Calculated properties

## (311) rock-salt HgPo surface
r²SCAN results
surface energy: 0.2 J/m²

## (10-13) SnHg2 surface (P-3m1)
r²SCAN+rVV10 results
remark: perhaps lowered by a distortion
surface energy: 0.5 J/m²

## (10-11) Cu6Si surface (R-3m)
r²SCAN results
surface energy: 1.6 J/m²

## (010) C26H26O2N10S14 surface (P-1)
r²SCAN+rVV10 results
surface energy: 0.1 J/m²

## (010) Pb6S2SeTe3 surface (C2/m), film thickness 19.7 Å
r²SCAN results
surface energy: 0.4 J/m²

## (100) GaMgN surface (P4/nmm), top layer half a layer of GaMgN, then GaMgN
r²SCAN results
surface energy: 1.1 J/m²

## LiYCu2P2 (P-3m1), (10-10) surface, ending in half a plane of LiY over CuP
r²SCAN results
surface energy: 1.3 J/m²

## (100) Heusler SnZrCo2 surface (Fm-3m), top layer half a layer of Co, then ZrSn
r²SCAN results
surface energy: 2.3 J/m²